First-principles data

Within r2SCAN+rVV10, LiAsTeO6 (space group P312) is found to have a volume of 10.9 Å³/atom. Within HSE06, the C_As-Te_As complex in CuAu-type In0.5Ga0.5As (ordered alloy) is found to have a binding energy (positive if they attract) (C_As(-1) + Te_As(+1) → C_As–Te_As(0)) of 0.38 eV. Within PBEsol, Ba4GeP (space group P4/mmm) (+3.6% shear strain between [110] and [001]) is found to have a lowest optical phonon at the zone centre (negative if imaginary) of 32.09 cm⁻¹. Within r2SCAN with spin–orbit coupling, negative charge carriers (e⁻) in 2H-tungsten diselenide (remark: The undoped crystal's own electrons and holes change the coefficient by 10 μV/K or more up to 10¹⁸ per cm³ at 900 K, and the second set's often at heavier doping and lower temperature too. Those values hang on the gap, and on giving electrons and holes the same relaxation time. r2SCAN usually makes a gap too narrow. HSE06 gives these bands a gap of 1.40 eV) is found to have a Seebeck coefficient at 600 K (doping 1e+18 per cm³) of -661 μV/K, a Seebeck coefficient at 600 K (doping 1e+19 per cm³) of -463 μV/K, a Seebeck coefficient at 600 K (doping 1e+20 per cm³) of -270 μV/K and a Seebeck coefficient at 600 K (doping 1e+21 per cm³) of -111 μV/K. Cu2IrBr6 (space group R-3) was studied in r2SCAN+D3(BJ), where its density equals 6.171 g/cm³, its mean distance to the nearest neighbour equals 2.514 Å, its lattice constant a equals 6.444 Å, its lattice constant c equals 17.93 Å and its mean distance from Cu to its 6 nearest neighbours equals 2.613 Å. The (120) surface of HgZn3O4 (space group Pmn21) was studied in r²SCAN, where its surface energy equals 0.87 J/m2. CsCd2BO3Cl2 (space group R32) was studied in r2SCAN+D3(BJ), where its hole mass (harmonic mean over directions) equals 2.157 m_e and its highest zone-centre vibration of the computed cell equals 1242 cm⁻¹. MgMo6S8 (space group R-3) was studied in r²SCAN, where its bulk modulus equals 74 GPa.